Computed values

[r²SCAN+rVV10] LaPO₄(001)/Ni(001) interface (remark: this method failed a lab check: a work of adhesion's change between two substrates): work of separation = 1.10 J/m2, adhesion energy W_ad (capped at twice the metal's surface energy) = 1.10 J/m2, equilibrium contact angle = 129 deg
[r²SCAN+rVV10] rhombohedral Bi₂Te₃(0001) on a trigonal La₂O₃(0001) substrate: work of separation = 0.30 J/m2, minimum distance across the interface d_min = 3.22 angstrom, interface dipole (ID) = 0.11 eV
[r²SCAN+rVV10] orthorhombic Ag₂BaSnS₄(010) on a hexagonal BaAgP(0001) substrate: work of separation = 0.720 J/m2, minimum distance across the interface d_min = 3.18 angstrom, interface dipole (ID) = 2.76 eV
[r²SCAN+rVV10] Fm-3m Al(100) on P63mc MgTe(10-10), fit 3 (remark: this method failed a lab check: work of separation): work of separation = 0.548 J/m2